DFT-r2SCAN predicts that La6RhO12 in R-3 has a r.m.s. amplitude of thermal vibration of La along the c-axis at T = 298 K of 0.073 Å, a r.m.s. amplitude of thermal vibration of La transverse to the c-axis at T = 298 K of 0.075 Å, a r.m.s. amplitude of thermal vibration of Rh along the c-axis at T = 298 K of 0.061 Å, a r.m.s. amplitude of thermal vibration of Rh transverse to the c-axis at T = 298 K of 0.063 Å, a r.m.s. amplitude of thermal vibration of O along the c-axis at T = 298 K of 0.088 Å and a r.m.s. amplitude of thermal vibration of O transverse to the c-axis at T = 298 K of 0.092 Å.

DFT-r2SCAN predicts that ScCuGa5 in P4/mmm has a plasma frequency ωp of 6.27 eV, a Fermi velocity vF (rms) of 8.43 ×10⁵ m/s, a λ × ρ0 of 11.3 ×10⁻¹⁶ Ω m², a smallest intraband plasma frequency of 5.37 eV, a largest intraband plasma frequency of 6.68 eV and a ρλ along the most favorable axis of 10.5 ×10⁻¹⁶ Ω m².